rhombohedral TmIr$_{3}$Ge$_{7}$ in R$\bar{3}$c, No. 167 | r2SCAN meta-GGA | volume 16.7 Å³/atom
hexagonal Al$_{5}$C$_{3}$N in P6$_{3}$/mmc, No. 194, C$_\text{i}$ | r²SCAN with HSE06 band edges | transition level above valence band (+1/0) 1.07 eV | transition level below conduction band (+1/0) 1.24 eV | transition level above valence band (0/-1) 1.59 eV | transition level below conduction band (0/-1) 0.73 eV | transition level above valence band (-1/-2) 1.68 eV | transition level below conduction band (-1/-2) 0.63 eV
Bi2WO4(TeO3)2 in C2/c | r²SCAN+rVV10 | mean phonon frequency (Bi) 100 cm-1 | mean phonon frequency (W) 195 cm-1 | mean phonon frequency (Te) 187 cm-1 | mean phonon frequency (O) 417 cm-1
tetragonal SrCuSn$_{2}$Ge in I4mm, No. 107 | optB88-vdW | density of states within about 0.2 eV of the Fermi level 0.279 states/eV per atom
trigonal CaLaIr in P3m1, No. 156 | TPSS | density of states within about 0.2 eV of the Fermi level 0.454 states/eV per atom | mean Fermi velocity 3.057 10⁵ m/s
tetragonal ScFe$_{4}$P$_{2}$ in P4$_{2}$/mnm, No. 136 | r2SCAN meta-GGA | percent change of axes for 1 percent of volume (a) 0.43 | percent change of axes for 1 percent of volume (c) 0.15
tetragonal Ir$_{2}$InGa$_{2}$ in I4/mmm, No. 139 | r2SCAN meta-GGA | field gradient Vzz (In) 10.4 ×10²¹ V/m² | field gradient's asymmetry (In) 0.00 | quadrupole coupling size (In) 194 MHz | highest NQR line (In) 32.3 MHz | field gradient Vzz (Ga) -2.77 ×10²¹ V/m² | field gradient's asymmetry (Ga) 0.00
Tutton's salt K$_{2}$Zn(SO$_{4}$)$_{2}$·6H$_{2}$O | r²SCAN+SOC | valence spin splitting 0.00 meV | valence spin splitting coefficient α 0.00 eV Å | conduction spin splitting 0.00 meV | conduction spin splitting coefficient α 0.00 eV Å
HfPd4Au2 in P1 | r2SCAN meta-GGA | resistivity times mean free path along worst axis 28.2 ×10⁻¹⁶ Ω m²
tetragonal BaMgO$_{2}$ in P4/nmm, No. 129, V$_\text{O}$, Wyckoff 2a (0.75, 0.25, 0), at the chemical potential limit that most favors the defect | r²SCAN with HSE06 band edges (remark: further charges may be stable) | formation energy with Fermi level in mid gap -1.17 eV
cubic cesium hexachlororhenate in Fm$\bar{3}$m, No. 225 | r²SCAN+rVV10 | mean field temperature 15 K | Curie Weiss temperature -44 K | magnon bandwidth 5.1 meV | fastest magnon speed 3.9 km/s [measured: Curie-Weiss temperature = -45 K (magnetic susceptibility)]
GaNbO4 in F-43m | WC | Poisson's ratio (Hill average) 0.417 | longitudinal speed of sound in a polycrystal 6.607 km/s | transverse speed of sound in a polycrystal 2.495 km/s | elastic Debye temperature 286.6 K
monoclinic NbZrSe$_{2}$Te$_{2}$ in Cm, No. 8 | r²SCAN+D3(BJ) | density of states within about 0.2 eV of the Fermi level 0.523 states/eV per atom
orthorhombic SiSe$_{2}$(100)/orthorhombic InSbS$_{3}$(001) | r²SCAN+rVV10 | work of separation 0.163 J/m² | shortest distance across 3.34 Å | interface dipole -0.218 eV
cubic ZnIn$_{2}$ in Fm$\bar{3}$m, No. 225 | r2SCAN meta-GGA | Poisson's ratio (Hill average) 0.362 | longitudinal speed of sound in a polycrystal 3.166 km/s | transverse speed of sound in a polycrystal 1.471 km/s | elastic Debye temperature 172.7 K
tetragonal Mg$_{3}$AgSn$_{2}$ in P4/mmm, No. 123 | r2SCAN meta-GGA | permittivity at 633 nm (ε1) -23 | permittivity at 633 nm (ε2) 15
orthorhombic La$_{3}$Cu$_{4}$Sn$_{2}$Ge$_{2}$ in Immm, No. 71 | r2SCAN meta-GGA | states at the Fermi level per eV per atom of its element (Ge 4p) 0.13
rhombohedral Ba$_{6}$Pd$_{2}$AgAu in R3, No. 146 | r2SCAN meta-GGA | states at the Fermi level per eV per atom of its element (Ba 5d) 0.53 | states at the Fermi level per eV per atom of its element (Pd 4d) 0.044 | states at the Fermi level per eV per atom of its element (Ag 4d) 0.011 | states at the Fermi level per eV per atom of its element (Au 5d) 0.015
triclinic Sr$_{3}$LaMn$_{2}$Ti$_{2}$O$_{12}$ in P1, No. 1 | r²SCAN+U | electron mass (at 29° from [1−1−1]) 1.9 m_e | electron mass (at 19° from [111]) 3.8 m_e | electron mass (at 25° from [01−1]) 14 m_e
tetragonal MgLaRu$_{2}$Ge$_{2}$ in P4mm, No. 99, Ag$_\text{Ru}$, 1-in-8 replacement | DFT (PBEsol) | density of states within about 0.4 eV of the Fermi level 0.512 states/eV per atom
orthorhombic CsRbSe$_{2}$ in Pmc2$_{1}$, No. 26 | PET-OMAD-S+D3(BJ) (machine-learned potential) | lowest optical phonon at the zone centre (negative if imaginary) 40.97 cm⁻¹
TaBS in R-3m | r²SCAN+rVV10 | calculated band gap 0.00 eV
monoclinic SrCu$_{2}$F$_{6}$ in C2/m, No. 12 | r²SCAN and HSE06 | electronic permittivity 2.17 | ionic permittivity 4.64 | refractive index 1.47 | birefringence 0.067 | reflectance below the gap 0.036 | electronic polarisability 8.60 Å³ per formula unit
orthorhombic Ti$_{2}$AgAl$_{3}$ in Cmmm, No. 65, under biaxial strain of +0.75% in the (010) plane | HSE06 hybrid DFT | lowest optical phonon at the zone centre (negative if imaginary) 112.3 cm⁻¹
OsTlCl6 in R-3m | PBEsol+SOC | magnetic moment 0.00 μB/atom
monoclinic Ga$_{2}$Si$_{2}$S$_{7}$ in C2/m, No. 12 | r2SCAN meta-GGA | formation energy -0.51 eV/atom
Na2CuPS4 in I-42m | DFT (PBEsol) | volume 21.2 Å³/atom
WMoTeSeS2 in P3m1 | r²SCAN+rVV10 (remark: metallic, and in good metals electrons carry most of the heat) | bulk over shear modulus 1.46 | longitudinal sound speed 3.70 km/s | transverse sound speed 2.21 km/s | mean sound speed 2.45 km/s | Debye temperature 267 K | minimum lattice thermal conductivity 0.61 W/(m K)
hexagonal ruthenium monoboride in P$\bar{6}$m2, No. 187 | r2SCAN meta-GGA | formation energy -0.36 eV/atom
orthorhombic Sc$_{4}$In$_{2}$AsTe in Cmmm, No. 65 | SG4 | formation energy -0.66 eV/atom
tetragonal Ru$_{4}$GeSi$_{3}$ (110) in P4/mmm, No. 123, slab thickness = 4.1 Å | r2SCAN meta-GGA | mean distance to the nearest neighbour 2.451 Å | distance between the film's outermost nuclei 2.272 Å | shortest distance between two atoms 2.429 Å
orthorhombic ScHfB$_{4}$ in Pmmm, No. 47 | r2SCAN meta-GGA | shear modulus 234 GPa | Young's modulus 522 GPa